Calculated properties

Q: What does PET-MAD-S 1.6 (machine-learned potential) give for K2InBr5 (C2)?
A: The lowest optical phonon frequency at Γ (imaginary shown as negative) is 27.83 cm⁻¹.

Q: What does PET-MAD give for ScRhGe (Pnma) (temperature: 1600)?
A: The difference between the highest and lowest coefficients of linear thermal expansion along the lattice axes over 300–1600 K, from molecular dynamics with a universal machine-learning interatomic potential is 8.7 ×10⁻⁶ K⁻¹.

Q: What does PET-OMat-S (machine-learned potential) give for YPd3Ga4 (P4/mmm)?
A: The lowest optical phonon frequency at Γ (imaginary shown as negative) is 56.53 cm⁻¹.

Task: estimate the DFT-r2SCAN result for corundum-type Mg4Nb2O9 (at 600 K).
Answer: frequency ω at which the normalized cumulative κ_L reaches 50% 85 cm⁻¹ and frequency ω at which the normalized cumulative κ_L reaches 90% 204 cm⁻¹

Task: estimate the DFT-r2SCAN result for Mg2Au2Al3 (C2/m).
Answer: ħω_p 6.01 eV, v_F,rms 9.27 ×10⁵ m/s, λ × ρ_0 13.9 ×10⁻¹⁶ Ω m², ω_p,min 5.08 eV, largest principal plasma frequency 6.46 eV and resistivity–mean free path product along the best axis 12.4 ×10⁻¹⁶ Ω m²

Q: What does r²SCAN+rVV10 give for a stannite Cu2CdSnSe4(001) slab (I-42m)?
A: The surface IP is 5.03 eV.

Task: estimate the r²SCAN+rVV10 result for tetragonal SrMoO4(001) deposited on cubic BeSe(110).
Answer: work of separation 0.597 J/m², closest atomic contact across the interface 1.60 Å and interface dipole -1.76 eV

Q: What does DFT-r2SCAN give for ScHfCuZn (P4mm)?
A: The color coordinate L* is 75, the redness (a*) is 1, the CIELAB yellow-blue coordinate b* is 4 and the CIELAB chroma is 4.

Task: estimate the DFT-r2SCAN result for neutral V_O (next to 1 Fe) in YFe2O4 (C2/m) (28-atom cell) (remark: doubtful: a label or description may not fit the structure that was computed).
Answer: total magnetization of the cell 0.069 Bohr magnetons and maximum local spin moment 3.718 Bohr magnetons

Task: estimate the r²SCAN+rVV10 result for Sb2Se2S (Pnma).
Answer: bulk modulus B_0 26 GPa

Q: What does DFT-r2SCAN give for Sc2HfZr2 (Cmcm)?
A: The elastic constant C11 is 97.7 GPa, the elastic constant C12 is 61.8 GPa, the elastic constant C13 is 64.3 GPa, the elastic constant C22 is 101 GPa, the elastic constant C23 is 63.3 GPa and the elastic constant C33 is 95.6 GPa.

Task: estimate the PET-OMat-S+D3(BJ) (machine-learned potential) result for KRb3Li4Te4 (Fmm2).
Answer: cell volume per atom 30.2 A^3/atom

Task: estimate the r²SCAN+rVV10 result for NaAg2Cl5 (Cmcm).
Answer: distance to the convex hull 52 meV per atom, E_coh per atom 2.67 eV/atom and density 3.44 g/cm³

Task: estimate the DFT-HSE06 result for a Ba2TeSe(10-14) slab (R-3m) (Ba2TeSe termination above Ba2TeSe, from the bulk band edges).
Answer: surface IP 4.70 eV

Q: What does DFT-r2SCAN give for Ba3In2NpO9 (P-3m1)?
A: The shortest Np–O distance is 2.06 Å, the shortest In–O distance is 2.10 Å and the shortest Ba–O distance is 2.84 Å.

Q: What does r²SCAN+SOC give for RbTlCaBr4 (I4mm)?
A: The spin-splitting energy ΔE (VB) is 2 meV, the spin splitting of the conduction band is 62 meV and the spin-splitting coefficient α for conduction electrons is 0.33 eV Å.

Task: estimate the DFT-HSE06 result for O on Cl's site in Cs5Nb2S4Cl9 (Immm) (site 8l at 0 0.25 0.13).
Answer: charge-state transition level (0/−) referenced to the VBM 1.04 eV and charge-state transition level (0/−) under the CBM 1.64 eV

Task: estimate the optB88-vdW result for Nb2Ni2In (P4/mbm).
Answer: density of states within about 0.2 eV of the Fermi energy 0.881 states/eV per atom

Task: estimate the r²SCAN+rVV10 with HSE06 band edges result for a tetragonal HgCdTe2(100) [zincblende (110)]/cubic LiBr(100) heterostructure.
Answer: valence band offset (HgCdTe2 relative to LiBr) 1.74 eV and conduction band offset (HgCdTe2 relative to LiBr) -3.96 eV

Task: estimate the DFT-r2SCAN result for YCoAl11 (C2/m).
Answer: ħω_p 5.38 eV, v_F,rms 6.57 ×10⁵ m/s, λ × ρ_0 12.2 ×10⁻¹⁶ Ω m², ω_p,min 4.27 eV, largest principal plasma frequency 6.46 eV and resistivity–mean free path product along the best axis 8.80 ×10⁻¹⁶ Ω m²

Q: What does r²SCAN shifted to the HSE06 gap give for CsMgPO4 (Pnma)?
A: The refractive index n_a at 589 nm is 1.57, the index of refraction for b-polarized light (589 nm) is 1.56 and the refractive index n in the crystallographic c direction at λ = 589 nm is 1.57.

Task: estimate the r²SCAN+rVV10 result for Zr2Se2S (C2/m).
Answer: shear modulus 46 GPa and E-modulus 115 GPa

Task: estimate the MS2 result for rhombohedral GeTe.
Answer: ΔH_f -0.06 eV/atom
In experiments on it, the formation enthalpy is -7.8 kcal/mol, or -0.169 eV/atom (298 K).

Q: What does rMGGAC give for RbBrCl2 (R-3m) (+1% biaxial strain in the (0001) plane)?
A: The theoretical energy band gap is 3.22 eV.